{"compound": "CdK2GeSe4", "space_group": "No. 82", "method": "SevenNet-0+D3(BJ) (machine-learned potential)", "lowest zone-center optical phonon frequency (negative if imaginary) [cm^-1]": 33.76}
{"compound": "In2PbCl6", "space_group": "R3", "method": "PBEsol", "lowest zone-center optical phonon frequency (negative if imaginary) [cm^-1]": 37.03, "average ε_∞": 4.008, "long-wavelength refractive index n_∞ averaged over polarisation directions": 2.002, "Δn (n_e − n_o)": 0.009}
{"compound": "BeZnGe2As4", "space_group": "I-42m", "method": "PBEsol", "lowest zone-center optical phonon frequency (negative if imaginary) [cm^-1]": 78.25}
{"compound": "SrLuAuSTe2", "space_group": "Cmcm", "method": "PBEsol", "lowest zone-center optical phonon frequency (negative if imaginary) [cm^-1]": 17.68}
{"compound": "ordered Hf0.5Zr1.5Pd", "space_group": "No. 99", "system": "at a pressure of 4 GPa", "method": "r2SCAN", "lowest zone-center optical phonon frequency (negative if imaginary) [cm^-1]": 71.66}
{"compound": "ordered ZnS0.25Se0.75", "space_group": "No. 156", "method": "HSE06", "lowest zone-center optical phonon frequency (negative if imaginary) [cm^-1]": 44.96}
{"compound": "Al3In3P2Sb4", "space_group": "No. 156", "method": "PBEsol", "lowest zone-center optical phonon frequency (negative if imaginary) [cm^-1]": 27.07}
{"compound": "BaLaPt2Zn2", "space_group": "P-3m1", "method": "r2SCAN", "lowest zone-center optical phonon frequency (negative if imaginary) [cm^-1]": 54.96}
{"compound": "Ga2NiFe5", "space_group": "No. 139", "method": "r2SCAN", "lowest zone-center optical phonon frequency (negative if imaginary) [cm^-1]": 94.81}
{"compound": "BaSrPdGa", "space_group": "R3m", "method": "PET-OMAD-S (machine-learned potential)", "lowest zone-center optical phonon frequency (negative if imaginary) [cm^-1]": 51.96}
{"compound": "PbGeSi6", "space_group": "No. 160", "method": "PET-MAD-S 1.6 (machine-learned potential)", "lowest zone-center optical phonon frequency (negative if imaginary) [cm^-1]": 78.63, "directionally averaged lattice thermal conductivity κ_L at 300 K [W/m·K]": 24.72, "κ_L perpendicular to c at 300 K [W/m·K]": 23.34, "c-axis component of the lattice thermal conductivity tensor at 300 K [W/m·K]": 27.48, "Tr(κ_L)/3 at 300 K with zero isotopic mass variance [W/m·K]": 25.79}
{"compound": "Cu5Ag", "space_group": "No. 123", "system": "at a pressure of 20 GPa", "method": "PBEsol", "lowest zone-center optical phonon frequency (negative if imaginary) [cm^-1]": 102.5}
{"compound": "TiTaSi2", "space_group": "No. 38", "method": "HSE06", "lowest zone-center optical phonon frequency (negative if imaginary) [cm^-1]": 154.9}
{"compound": "In3PO7", "space_group": "No. 160", "method": "PET-OMat-S (machine-learned potential)", "lowest zone-center optical phonon frequency (negative if imaginary) [cm^-1]": 37.29}
{"compound": "AlPt5", "space_group": "No. 123", "method": "PET-OMAD-S (machine-learned potential)", "lowest zone-center optical phonon frequency (negative if imaginary) [cm^-1]": 51.18}
{"compound": "TaMoPt4", "space_group": "Pmmm", "method": "MACE-MPA-0 (machine-learned potential)", "lowest zone-center optical phonon frequency (negative if imaginary) [cm^-1]": 73.46}
{"compound": "SnTiSr4O8", "space_group": "No. 12", "method": "PBEsol", "lowest zone-center optical phonon frequency (negative if imaginary) [cm^-1]": 59.21, "average ε_∞": 4.391, "long-wavelength refractive index n_∞ averaged over polarisation directions": 2.095}
{"compound": "CaGa2GeO6", "space_group": "R-3", "method": "MACE-MPA-0 (machine-learned potential)", "lowest zone-center optical phonon frequency (negative if imaginary) [cm^-1]": 141.0}
{"compound": "W3B2", "space_group": "No. 127", "method": "PET-OMat-S (machine-learned potential)", "lowest zone-center optical phonon frequency (negative if imaginary) [cm^-1]": 102.7}
{"compound": "Ga5P2As2Sb", "space_group": "No. 160", "method": "PET-OMat-S+D3(BJ) (machine-learned potential)", "lowest zone-center optical phonon frequency (negative if imaginary) [cm^-1]": 36.73}
{"compound": "CaSr2Sb2", "space_group": "No. 36", "method": "PET-OMat-S (machine-learned potential)", "lowest zone-center optical phonon frequency (negative if imaginary) [cm^-1]": 55.02, "directionally averaged lattice thermal conductivity κ_L at 300 K [W/m·K]": 0.898, "Tr(κ_L)/3 at 300 K with zero isotopic mass variance [W/m·K]": 0.902}
{"compound": "Ti3Pt4", "space_group": "I4/mmm", "system": "-0.8% uniaxial strain along [100]", "method": "HSE06", "lowest zone-center optical phonon frequency (negative if imaginary) [cm^-1]": 66.03}
{"compound": "In2ZrHf3C2", "space_group": "No. 156", "method": "PBEsol", "lowest zone-center optical phonon frequency (negative if imaginary) [cm^-1]": 49.65, "e-ph resistivity at 300 K (I ∥ ab) [uOhm cm]": 9.307, "phonon-induced electrical resistivity in the c direction at 300 K [uOhm cm]": 48.99, "e-ph coupling constant": 0.160, "electron mean free path at 300 K [nm]": 16.14}
{"compound": "GaRe2Ta", "space_group": "No. 123", "method": "PET-OMat-S (machine-learned potential)", "lowest zone-center optical phonon frequency (negative if imaginary) [cm^-1]": 51.32}
{"compound": "RhAsSe", "space_group": "No. 198", "method": "PBEsol", "lowest zone-center optical phonon frequency (negative if imaginary) [cm^-1]": 122.8, "average ε_∞": 21.16, "long-wavelength refractive index n_∞ averaged over polarisation directions": 4.600, "Δn (n_e − n_o)": 0.000}
{"compound": "YLaLi2Se4", "space_group": "No. 10", "method": "PBEsol", "lowest zone-center optical phonon frequency (negative if imaginary) [cm^-1]": 49.05, "average ε_∞": 7.119, "long-wavelength refractive index n_∞ averaged over polarisation directions": 2.668}
{"compound": "InAgSiTe4", "space_group": "No. 82", "method": "PBEsol", "lowest zone-center optical phonon frequency (negative if imaginary) [cm^-1]": 43.18}
{"compound": "TaMoWC3", "space_group": "No. 174", "system": "with the lattice vectors of WMoCrC3", "method": "PBEsol", "lowest zone-center optical phonon frequency (negative if imaginary) [cm^-1]": 189.1}
{"compound": "MgCa2AsSb", "space_group": "No. 36", "system": "at a pressure of 2 GPa", "method": "PBEsol", "lowest zone-center optical phonon frequency (negative if imaginary) [cm^-1]": 61.09}
{"compound": "TlV2", "space_group": "No. 139", "system": "with the lattice vectors of Nb2Tl", "method": "HISS", "lowest zone-center optical phonon frequency (negative if imaginary) [cm^-1]": 75.95}
{"compound": "Al2S2IBr", "space_group": "No. 8", "system": "+2.4% shear, axes [010] and [100]", "method": "rev-vdW-DF2", "lowest zone-center optical phonon frequency (negative if imaginary) [cm^-1]": 36.51}
{"compound": "LiInO2", "space_group": "No. 194", "method": "PBEsol", "lowest zone-center optical phonon frequency (negative if imaginary) [cm^-1]": -123.1, "average ε_∞": 3.733, "long-wavelength refractive index n_∞ averaged over polarisation directions": 1.932}